First-principles data

1. monoclinic La$_4$PdO$_7$ (lanthanum palladium oxide) (C2/m): r2SCAN O 2p electron count per atom (filled states) 4.8, oxygen 2p band centre (filled states only, valence band top at zero) -2.16 eV
2. cubic Li-Y-Tl compound Li$_2$YTl (Fm$\bar{3}$m): r2SCAN Y 4d electron count per atom (filled states) 2.2, Y 4d-band center vs. E$_F$ (occupied states) -1.59 eV, Tl 6s electron count per atom (filled states) 1.3, Tl 6s-band center vs. E$_F$ (occupied states) -7.03 eV, Tl 6p electron count per atom (filled states) 3.1, Tl 6p-band center vs. E$_F$ (occupied states) -1.71 eV
3. tetragonal Sc$_2$Rh$_5$BeB$_2$ (scandium rhodium beryllium boride) (P4/mbm): r2SCAN Sc 3d electron count per atom (filled states) 1.7, Sc 3d-band center vs. E$_F$ (occupied states) -2.93 eV, Rh 4d electron count per atom (filled states) 8.2, Rh 4d-band center vs. E$_F$ (occupied states) -3.17 eV, B 2p electron count per atom (filled states) 2.4, B 2p-band center vs. E$_F$ (occupied states) -4.57 eV
4. trigonal La-Ni-Pd-Ga compound La$_2$Ni$_3$PdGa$_2$ (P3m1): r2SCAN La 5d electron count per atom (filled states) 2.1, La 5d-band center vs. E$_F$ (occupied states) -2.47 eV, La 4f electron count per atom (filled states) 0.2, La 4f-band center vs. E$_F$ (occupied states) -1.88 eV, Ni 3d electron count per atom (filled states) 8.9, Ni 3d-band center vs. E$_F$ (occupied states) -1.88 eV
5. rhombohedral Ba$_3$Gd$_4$O$_9$ (barium gadolinium oxide) (R3): r2SCAN O 2p electron count per atom (filled states) 5.0, oxygen 2p band centre (filled states only, valence band top at zero) -1.37 eV
6. orthorhombic Ni$_5$AlP$_2$ (nickel aluminum phosphide) (Immm): r2SCAN Ni 3d electron count per atom (filled states) 8.9, Ni 3d-band center vs. E$_F$ (occupied states) -2.40 eV, Al 3p electron count per atom (filled states) 2.3, Al 3p-band center vs. E$_F$ (occupied states) -4.13 eV, P 3p electron count per atom (filled states) 3.7, P 3p-band center vs. E$_F$ (occupied states) -5.34 eV
7. triclinic La$_3$AuS$_6$ (lanthanum gold sulfide) (P$\bar{1}$): r2SCAN+rVV10 La 5d electron count per atom (filled states) 1.7, La 4f electron count per atom (filled states) 0.2, lanthanum 4f band centre (filled states only, valence band top at zero) -1.06 eV, Au 5d electron count per atom (filled states) 9.3, gold 5d band centre (filled states only, valence band top at zero) -4.42 eV, S 3p electron count per atom (filled states) 4.7
8. Ti2KF7 (P2/m): r2SCAN+U K 3p electron count per atom (filled states) 6.0, potassium 3p band centre (filled states only, valence band top at zero) -13.17 eV, Ti 3d electron count per atom (filled states) 1.9, titanium 3d band centre (filled states only, valence band top at zero) -3.56 eV, F 2p electron count per atom (filled states) 5.6, fluorine 2p band centre (filled states only, valence band top at zero) -5.67 eV
9. monoclinic C$_{10}$H$_{14}$BrN$_3$O$_2$ (Cc): r2SCAN+rVV10 C 2p electron count per atom (filled states) 2.7, carbon 2p band centre (filled states only, valence band top at zero) -5.18 eV, H 1s electron count per atom (filled states) 0.6, hydrogen 1s band centre (filled states only, valence band top at zero) -6.43 eV, O 2p electron count per atom (filled states) 5.0, oxygen 2p band centre (filled states only, valence band top at zero) -4.15 eV
10. rhombohedral Pd-Zn-In compound Pd$_3$ZnIn$_3$ (R$\bar{3}$m): r2SCAN In 5p electron count per atom (filled states) 2.2, In 5p-band center vs. E$_F$ (occupied states) -3.56 eV
11. monoclinic Rb$_2$Bi$_2$(SeO$_3$)$_3$F$_2$ (Cm): r2SCAN Rb 4p electron count per atom (filled states) 6.0, rubidium 4p band centre (filled states only, valence band top at zero) -8.68 eV, Bi 6s electron count per atom (filled states) 1.8, bismuth 6s band centre (filled states only, valence band top at zero) -8.17 eV, Bi 6p electron count per atom (filled states) 1.2, bismuth 6p band centre (filled states only, valence band top at zero) -4.30 eV
12. Cs2CeThSe4 (P2/m): r2SCAN+rVV10 Cs 5p electron count per atom (filled states) 6.0, Cs 5p-band center vs. E$_F$ (occupied states) -10.45 eV, Ce 5d electron count per atom (filled states) 1.8, Ce 4f electron count per atom (filled states) 1.3, Ce 4f-band center vs. E$_F$ (occupied states) -0.89 eV, Th 6d electron count per atom (filled states) 2.4